β-Al0.5In0.5GaO3/β-AlIn0.5Ga0.5O3 on β-AlIn0.5Ga0.5O3(010) | a dielectric-dependent hybrid + SOC | electron barrier from β-Al0.5In0.5GaO3 into β-AlIn0.5Ga0.5O3 0.164 eV | computed band gap of β-Al0.5In0.5GaO3 4.69 eV | computed band gap of β-AlIn0.5Ga0.5O3 5.14 eV
Ba2RhIr in Amm2, No. 38 | r²SCAN | lightness in the CIE L*a*b* color space 73 | a* 0.00 | CIELAB b* 0.00 | C* value in CIELAB color space 0.00
ordered K0.5Na1.5AgP in Pm, No. 6 | r²SCAN | electron band mass 0.29 m_0
Ta4InGeC2 in P-6m2, No. 187 | r²SCAN | absorption cross section per particle volume (C_abs/V) for a small sphere immersed in water, 400 to 700 nm 13 μm²/μm³ | absorption cross section per particle volume (C_abs/V) for a small sphere immersed in water, 700 to 1350 nm 5.3 μm²/μm³
monoclinic ZrO2 in P21/c, Al on Zr's site next to Al on Zr's site | HSE (remark: the host may rearrange around Al_Zr–Al_Zr(+1); a lower state of Al_Zr–Al_Zr(+1) may be missing; the host may rearrange around Al_Zr(+1)) | association energy ((Al(Zr)–Al(Zr))¹⁺ formed from Al(Zr)⁰ + Al(Zr)¹⁺, positive if bound) 2.40 eV
a-Si0.52B0.36P0.12O1.88 | r2SCAN with HSE06's shift (remark: a learned potential made the glass) | computed Tauc band gap 7.871 eV | n (λ = 633 nm) 1.481
Ni8Pt2Ge in C2/m, No. 12 | r²SCAN | platinum site moment 0.28 μ_B
C7H5NSSe in P21/c, No. 14 | r2SCAN + SOC | magnitude of the valence-band spin splitting 0.00 meV | VB spin-splitting coefficient α 0.00 eV Å | conduction-electron spin splitting 0.00 meV | conduction-band spin-splitting coefficient α 0.00 eV Å